DFT results

- tetragonal Ti2VRh3As3 (I-4m2): PBE magnetic moment 1.00 μB per formula unit
- cubic Rb2OsBr6 (Fm-3m): PBEsol (remark: another spin order may be lower) magnetic moment 2.00 μB per formula unit
- monoclinic (CH3OF)(HCl) (P21): r²SCAN+D4 magnetic moment 0.00 μB per formula unit
- hexagonal LaNdAl6 (P-6m2): r2SCAN (remark: 4f moments left out) net moment 0.00 μB/formula unit
- trigonal Cs3LaBi2O6 (P-3m1): r²SCAN+rVV10 total magnetic moment 0.00 μB per formula unit
- hexagonal CoZn8 (P-62m): LDA magnetic moment per formula unit 0.33 μB
- tetragonal HfNbN (P4/mmm): PBEsol net magnetic moment 0.00 μB per formula unit
- anglesite (PbSO4) (Pnma): r²SCAN+rVV10 total spin moment per formula unit 0.00 μB
- CeTi2Ga2Sb (P4mm): PBE (remark: another spin order may be lower) total spin moment per formula unit 0.86 μB
- Ti5CuSb3 (P63/mcm): PBEsol total magnetic moment per formula unit 0.00 μB
- tetragonal Hf2Al (I4/mcm): r2SCAN net magnetic moment 0.00 μB/formula unit
- rhombohedral PbBi3Fe3TiO12 (R3): HSE06 (remark: another spin order may be lower) magnetic moment 15.0 μB per formula unit
- ZnPo (F-43m): r2SCAN total magnetic moment per formula unit 0.00 μB
- CrO (P-62m): LAK (remark: not the ground state) total magnetic moment 3.63 μB/formula unit
- tetragonal InAsS4 (I-4): r2SCAN magnetic moment 0.00 μB per formula unit
- rhombohedral MnFeTi2O6 (R3): WC net magnetic moment 1.0 μB/formula unit
- tetragonal CuMg2ScTe4 (I-42m): r²SCAN+rVV10 magnetic moment 0.00 μB per formula unit
- orthorhombic BaBiS2F (Pmn21): r²SCAN+rVV10 net moment 0.00 μB per formula unit
- tetragonal samarium oxyfluoride (P4/nmm): r2SCAN (remark: other calculations of this phase find no net moment) net magnetic moment 5.00 μB/formula unit
- rhombohedral Sn4SbAsTe4 (R-3m): r2SCAN total magnetic moment 0.00 μB per formula unit
- cubic HfTiF6 (Fm-3m): r²SCAN+U total spin moment 0.00 μB per formula unit
- pyrite-type MgSe2: HSE06 total magnetic moment 0.00 μB per formula unit
- rhombohedral SmCsSe2 (R-3m): HSE06 (remark: other calculations of this phase find no net moment) total spin moment per formula unit 5.0 μB
- cubic perovskite potassium nickel trifluoride: optB88-vdW (remark: in its own antiferromagnetic order) magnetic moment 0.00 μB per formula unit